First-principles data

formula, symmetry, functional, result
Co2Pd2AsP, P4mm, DFT-r2SCAN, field gradient Vzz (Co) -1.24 ×10²¹ V/m²; field gradient's asymmetry (Co) 0.61; quadrupole coupling size (Co) 12.6 MHz; highest NQR line (Co) 2.60 MHz; field gradient Vzz (As) -5.19 ×10²¹ V/m²; field gradient's asymmetry (As) 0.00
Sr2InGaO5, Cmc21, DFT-r2SCAN, field gradient Vzz (In) 11.6 ×10²¹ V/m²; field gradient's asymmetry (In) 0.69; quadrupole coupling size (In) 216 MHz; highest NQR line (In) 34.6 MHz; field gradient Vzz (Ga) 3.20 ×10²¹ V/m²; field gradient's asymmetry (Ga) 0.67
Sr2InSi2, Cmmm, DFT-r2SCAN, field gradient Vzz (Sr) 2.14 ×10²¹ V/m²; field gradient's asymmetry (Sr) 0.82; quadrupole coupling size (Sr) 15.8 MHz; highest NQR line (Sr) 2.48 MHz; field gradient Vzz (In) -7.44 ×10²¹ V/m²; field gradient's asymmetry (In) 0.76
CaNi2As2, I4/mmm, DFT-r2SCAN, field gradient Vzz (Ca) -0.63 ×10²¹ V/m²; field gradient's asymmetry (Ca) 0.00; quadrupole coupling size (Ca) 0.620 MHz; highest NQR line (Ca) 0.133 MHz; field gradient Vzz (Ni) 1.59 ×10²¹ V/m²; field gradient's asymmetry (Ni) 0.00
CeMoO4Cl, P21/c, r²SCAN+U, field gradient Vzz (Mo) 9.29 ×10²¹ V/m²; field gradient's asymmetry (Mo) 0.13; quadrupole coupling size (Mo) 4.94 MHz; highest NQR line (Mo) 1.48 MHz; field gradient Vzz (Cl) -3.37 ×10²¹ V/m²; field gradient's asymmetry (Cl) 0.73
La2ZrNi9, R-3m, DFT-r2SCAN, field gradient Vzz (La) -6.96 ×10²¹ V/m²; field gradient's asymmetry (La) 0.00; quadrupole coupling size (La) 34.7 MHz; highest NQR line (La) 7.43 MHz; field gradient Vzz (Zr) 10.3 ×10²¹ V/m²; field gradient's asymmetry (Zr) 0.00
CrMo2Te4Se2, R3m, r²SCAN+rVV10, field gradient Vzz (Cr) -2.44 ×10²¹ V/m²; field gradient's asymmetry (Cr) 0.68; quadrupole coupling size (Cr) 8.83 MHz; highest NQR line (Cr) 4.75 MHz
TiWO4, Cmmm, r²SCAN+U, field gradient Vzz (Ti) -3.13 ×10²¹ V/m²; field gradient's asymmetry (Ti) 0.64; quadrupole coupling size (Ti) 18.7 MHz; highest NQR line (Ti) 3.83 MHz; field gradient Vzz (W) -26.6 ×10²¹ V/m²; field gradient's asymmetry (W) 0.64